VGe (P213)
functional: DFT (r2SCAN)
bulk elastic modulus: 168 GPa

α-Ca(BH4)2 (Fddd), hole transport
functional: r2SCAN+SOC
maximum power factor per unit relaxation time (PF/τ) at 300 K: 15 ×10¹⁰ W/(m K² s)
maximum power factor per unit relaxation time (PF/τ) at 600 K: 33 ×10¹⁰ W/(m K² s)
maximum power factor per unit relaxation time (PF/τ) at 900 K: 41 ×10¹⁰ W/(m K² s)

Mg3Hg3Se2S4 (Cm)
functional: hybrid DFT (HSE06)
softest optical mode frequency at q = 0 (negative if unstable): 28.52 cm-1

MgRhCuGa (Pmmm)
functional: DFT (r2SCAN)
ρλ along the worst axis: 14.9 ×10⁻¹⁶ Ω m²

Ga5N2As3 (R3m), at 9 GPa
functional: DFT (r2SCAN)
a-axis lattice constant: 3.586 angstrom
length of lattice vector c: 44.48 angstrom
density ρ: 6.046 g cm⁻³
⟨dNN⟩: 2.125 angstrom
smallest first-neighbour distance of gallium: 1.909 angstrom
maximum distance from Ga to its first-shell neighbors: 2.374 angstrom

Gd3CuSnS7 (P6_3)
functional: DFT (r2SCAN)
effective density of states in the valence band at 300 K: 4.7e+19 cm⁻³
energy separation to the next valence band of the same spin: 0.00 eV
energy separation between the spin-up and spin-down valence-band maxima: 0.04 eV

CuC6O4N8H4 (P-1)
functional: r2SCAN+rVV10
density of states effective mass for electrons: 24 m₀
effective DOS Nc (T = 300 K): 2.9e+21 cm⁻³
energy separation to the next conduction band of the same spin: 0.96 eV
effective hole mass: 7.9 m₀
in-plane hole mass: 5.7 m₀
m*_DOS,h: 6.2 m₀

TiRh4Zn2Si (P4/mmm)
functional: DFT (r2SCAN)
ε1 at 633 nm: 13
Im(ε) at 633 nm: 20

SrCaF2 (R-3m)
functional: DFT (r2SCAN)
remark: without LO-TO splitting
highest phonon wavenumber at q = 0 (without LO–TO splitting): 317 cm-1

orthorhombic CuTa2O6 (Pmmm)
functional: DFT (r2SCAN)
c-axis hole mass mh,c: 2.5 m₀
hole effective mass along [100]: 4.6 m₀
effective hole mass parallel to b: 8.3 m₀

Ca2CuGa3 (Pmm2)
functional: DFT (r2SCAN)
⟨V_Bader⟩(Ca): 14.1 Å^3
⟨V_Bader⟩(Cu): 21.9 Å^3
⟨V_Bader⟩(Ga): 25.3 Å^3

SrAcAl3O7 (Cmm2)
functional: DFT (r2SCAN)
energy above hull (E_hull): 0.0 meV/atom
E_coh: 6.44 eV atom⁻¹
density ρ: 5.02 g cm⁻³
SOC-corrected formation energy: -3.445 eV atom⁻¹